DFT results

Ca8Rh2Ga (space group Cm) | r2SCAN meta-GGA | distance to the convex hull 79 meV atom⁻¹ | cohesive energy E_c 3.02 eV atom⁻¹ | density of states at the Fermi energy 0.82 per eV per atom | Sommerfeld constant without mass enhancement 21.3 mJ/(mol K²) | ρ 3.02 g cm⁻³
dhcp Pd | r2SCAN meta-GGA | distance to the convex hull 14 meV atom⁻¹ | cohesive energy E_c 4.09 eV atom⁻¹ | density of states at the Fermi energy 1.31 per eV per atom | Sommerfeld constant without mass enhancement 3.08 mJ/(mol K²) | ρ 11.78 g cm⁻³; vs lab value: Pd (Fm-3m): cohesive energy = 3.91 eV per atom (298 K), Sommerfeld coefficient = 9.4 mJ/(mol K²), density = 12 g/cm³ (at STP)
La2Ru2Zn (space group C2/c) | r2SCAN meta-GGA | distance to the convex hull 48 meV atom⁻¹ | cohesive energy E_c 4.67 eV atom⁻¹ | density of states at the Fermi energy 0.37 per eV per atom | Sommerfeld constant without mass enhancement 4.35 mJ/(mol K²) | ρ 8.34 g cm⁻³
Ti4Mo2C3S3 (space group C2/c) | r2SCAN meta-GGA | distance to the convex hull 31 meV atom⁻¹ | cohesive energy E_c 6.21 eV atom⁻¹ | density of states at the Fermi energy 0.32 per eV per atom | Sommerfeld constant without mass enhancement 9.0 mJ/(mol K²) | ρ 5.66 g cm⁻³
Na2LaPaS4 (space group P2/m) | r2SCAN meta-GGA | distance to the convex hull 49 meV atom⁻¹ | cohesive energy E_c 4.93 eV atom⁻¹ | density of states at the Fermi energy 0.26 per eV per atom | Sommerfeld constant without mass enhancement 4.96 mJ/(mol K²) | ρ 4.62 g cm⁻³ | formation energy with SOC -1.889 eV atom⁻¹
WMnRh2 (space group I4/mmm) | r2SCAN meta-GGA | distance to the convex hull 70 meV atom⁻¹ | cohesive energy E_c 5.76 eV atom⁻¹ | density of states at the Fermi energy 0.51 per eV per atom | Sommerfeld constant without mass enhancement 4.80 mJ/(mol K²) | ρ 13.09 g cm⁻³ | formation energy with SOC -0.234 eV atom⁻¹
Nb5SiAs2 (space group I4/mcm) | r2SCAN meta-GGA | distance to the convex hull 7 meV atom⁻¹ | cohesive energy E_c 6.01 eV atom⁻¹ | density of states at the Fermi energy 0.46 per eV per atom | Sommerfeld constant without mass enhancement 8.64 mJ/(mol K²) | ρ 8.20 g cm⁻³
FeCo (space group P-3m1) | r2SCAN meta-GGA | distance to the convex hull 53 meV atom⁻¹ | cohesive energy E_c 4.86 eV atom⁻¹ | density of states at the Fermi energy 0.42 per eV per atom | Sommerfeld constant without mass enhancement 1.98 mJ/(mol K²) | ρ 8.37 g cm⁻³; vs lab value: FeCo (phase not stated): density = 8031 kg/m³
BaAu6Al2Sn2 (space group P-1) | r2SCAN meta-GGA | distance to the convex hull 87 meV atom⁻¹ | cohesive energy E_c 3.69 eV atom⁻¹ | density of states at the Fermi energy 0.33 per eV per atom | Sommerfeld constant without mass enhancement 8.6 mJ/(mol K²) | ρ 10.29 g cm⁻³ | formation energy with SOC -0.407 eV atom⁻¹
LaYMgIn (space group F-43m) | r2SCAN meta-GGA | distance to the convex hull 13 meV atom⁻¹ | cohesive energy E_c 3.45 eV atom⁻¹ | density of states at the Fermi energy 0.71 per eV per atom | Sommerfeld constant without mass enhancement 6.68 mJ/(mol K²) | ρ 5.28 g cm⁻³
La2Cu4ZnAl3 (space group P-4m2) | r2SCAN meta-GGA | distance to the convex hull 57 meV atom⁻¹ | cohesive energy E_c 3.92 eV atom⁻¹ | density of states at the Fermi energy 0.72 per eV per atom | Sommerfeld constant without mass enhancement 17.0 mJ/(mol K²) | ρ 6.05 g cm⁻³
HgSnBi2 (space group Pmmn) | r2SCAN+rVV10 | distance to the convex hull 95 meV atom⁻¹ | cohesive energy E_c 2.23 eV atom⁻¹ | density of states at the Fermi energy 0.43 per eV per atom | Sommerfeld constant without mass enhancement 4.04 mJ/(mol K²) | ρ 10.53 g cm⁻³ | formation energy with SOC 0.087 eV atom⁻¹
Ag5Zn (space group R-3c) | r2SCAN meta-GGA | distance to the convex hull 13 meV atom⁻¹ | cohesive energy E_c 2.64 eV atom⁻¹ | density of states at the Fermi energy 0.26 per eV per atom | Sommerfeld constant without mass enhancement 3.72 mJ/(mol K²) | ρ 10 g cm⁻³
VW6Mo5 (space group Immm) | r2SCAN meta-GGA | distance to the convex hull 7 meV atom⁻¹ | cohesive energy E_c 6.76 eV atom⁻¹ | density of states at the Fermi energy 0.44 per eV per atom | Sommerfeld constant without mass enhancement 12.5 mJ/(mol K²) | ρ 14.53 g cm⁻³ | formation energy with SOC -0.032 eV atom⁻¹
PtAl4Ge (space group P4/mmm) | r2SCAN meta-GGA | distance to the convex hull 0.0 meV atom⁻¹ | cohesive energy E_c 4.49 eV atom⁻¹ | density of states at the Fermi energy 0.20 per eV per atom | Sommerfeld constant without mass enhancement 2.76 mJ/(mol K²) | ρ 5.84 g cm⁻³ | formation energy with SOC -0.509 eV atom⁻¹
Ca2Pt3InGe4 (space group P-4m2) | r2SCAN meta-GGA | distance to the convex hull 64 meV atom⁻¹ | cohesive energy E_c 4.62 eV atom⁻¹ | density of states at the Fermi energy 0.38 per eV per atom | Sommerfeld constant without mass enhancement 9.0 mJ/(mol K²) | ρ 9.05 g cm⁻³ | formation energy with SOC -0.697 eV atom⁻¹
Ba5Sr4 (space group I4/mmm) | r2SCAN meta-GGA | distance to the convex hull 25 meV atom⁻¹ | cohesive energy E_c 1.92 eV atom⁻¹ | density of states at the Fermi energy 1.01 per eV per atom | Sommerfeld constant without mass enhancement 21.51 mJ/(mol K²) | ρ 3.06 g cm⁻³
Nb4GeB2P (space group P-6m2) | r2SCAN meta-GGA | distance to the convex hull 68 meV atom⁻¹ | cohesive energy E_c 6.43 eV atom⁻¹ | density of states at the Fermi energy 0.39 per eV per atom | Sommerfeld constant without mass enhancement 7.28 mJ/(mol K²) | ρ 7.09 g cm⁻³
Na4Pd3PaO8 (space group C2/m) | r2SCAN meta-GGA | distance to the convex hull 85 meV atom⁻¹ | cohesive energy E_c 4.58 eV atom⁻¹ | density of states at the Fermi energy 0.06 per eV per atom | Sommerfeld constant without mass enhancement 2.4 mJ/(mol K²) | ρ 6.07 g cm⁻³ | formation energy with SOC -1.736 eV atom⁻¹
DyOs2Si2 (space group I4/mmm) | r2SCAN meta-GGA (remark: 4f levels left out) | distance to the convex hull 0.0 meV atom⁻¹ | density of states at the Fermi energy 0.51 per eV per atom | Sommerfeld constant without mass enhancement 5.95 mJ/(mol K²) | ρ 11.99 g cm⁻³ | formation energy with SOC -0.795 eV atom⁻¹
ZrNb4Mo5 (space group P4/mmm) | r2SCAN meta-GGA | distance to the convex hull 47 meV atom⁻¹ | cohesive energy E_c 6.04 eV atom⁻¹ | density of states at the Fermi energy 0.77 per eV per atom | Sommerfeld constant without mass enhancement 18.0 mJ/(mol K²) | ρ 9.20 g cm⁻³
Ca2ZnIn3 (space group Cm) | r2SCAN meta-GGA | distance to the convex hull 22 meV atom⁻¹ | cohesive energy E_c 2.65 eV atom⁻¹ | density of states at the Fermi energy 0.34 per eV per atom | Sommerfeld constant without mass enhancement 4.80 mJ/(mol K²) | ρ 5.33 g cm⁻³
YNbB4 (space group Immm) | r2SCAN meta-GGA | distance to the convex hull 67 meV atom⁻¹ | cohesive energy E_c 6.61 eV atom⁻¹ | density of states at the Fermi energy 0.14 per eV per atom | Sommerfeld constant without mass enhancement 1.92 mJ/(mol K²) | ρ 5.97 g cm⁻³
Mn3FeN3 (space group P6_3/mmc) | r2SCAN meta-GGA | distance to the convex hull 90 meV atom⁻¹ | cohesive energy E_c 4.52 eV atom⁻¹ | density of states at the Fermi energy 0.33 per eV per atom | Sommerfeld constant without mass enhancement 5.46 mJ/(mol K²) | ρ 5.36 g cm⁻³
Rb3Cu2CdCl9 (space group P-3m1) | r2SCAN+rVV10 | distance to the convex hull 32 meV atom⁻¹ | cohesive energy E_c 3.14 eV atom⁻¹ | density of states at the Fermi energy 0.05 per eV per atom | Sommerfeld constant without mass enhancement 1.8 mJ/(mol K²) | ρ 3.75 g cm⁻³
Hf12TiAl3 (space group P4/mmm) | r2SCAN meta-GGA | distance to the convex hull 42 meV atom⁻¹ | cohesive energy E_c 5.89 eV atom⁻¹ | density of states at the Fermi energy 0.94 per eV per atom | Sommerfeld constant without mass enhancement 35.5 mJ/(mol K²) | ρ 11.52 g cm⁻³ | formation energy with SOC -0.155 eV atom⁻¹
CeGdSi2Br2 (space group P3m1) | r2SCAN+rVV10 | distance to the convex hull 12 meV atom⁻¹ | cohesive energy E_c 4.92 eV atom⁻¹ | density of states at the Fermi energy 0.30 per eV per atom | Sommerfeld constant without mass enhancement 4.20 mJ/(mol K²) | ρ 5.53 g cm⁻³
MgPdPt (space group P6_3/mmc) | r2SCAN meta-GGA | distance to the convex hull 57 meV atom⁻¹ | cohesive energy E_c 4.43 eV atom⁻¹ | density of states at the Fermi energy 0.56 per eV per atom | Sommerfeld constant without mass enhancement 3.96 mJ/(mol K²) | ρ 11.75 g cm⁻³ | formation energy with SOC -0.578 eV atom⁻¹
YZrS3 (space group Pnma) | r2SCAN meta-GGA | distance to the convex hull 57 meV atom⁻¹ | cohesive energy E_c 5.81 eV atom⁻¹ | density of states at the Fermi energy 0.23 per eV per atom | Sommerfeld constant without mass enhancement 2.75 mJ/(mol K²) | ρ 4.58 g cm⁻³
Ca8PdSn2 (space group C2/m) | r2SCAN meta-GGA | distance to the convex hull 57 meV atom⁻¹ | cohesive energy E_c 3.00 eV atom⁻¹ | density of states at the Fermi energy 0.34 per eV per atom | Sommerfeld constant without mass enhancement 8.7 mJ/(mol K²) | ρ 3.20 g cm⁻³ | formation energy with SOC -0.515 eV atom⁻¹
La8Zn2Si (space group C2/m) | r2SCAN meta-GGA | distance to the convex hull 50 meV atom⁻¹ | cohesive energy E_c 3.80 eV atom⁻¹ | density of states at the Fermi energy 0.97 per eV per atom | Sommerfeld constant without mass enhancement 25.1 mJ/(mol K²) | ρ 6.25 g cm⁻³
TiNb3Te6 (space group P6_322) | r2SCAN+rVV10 | distance to the convex hull 4 meV atom⁻¹ | cohesive energy E_c 4.67 eV atom⁻¹ | density of states at the Fermi energy 0.27 per eV per atom | Sommerfeld constant without mass enhancement 6.4 mJ/(mol K²) | ρ 7.21 g cm⁻³ | formation energy with SOC -0.634 eV atom⁻¹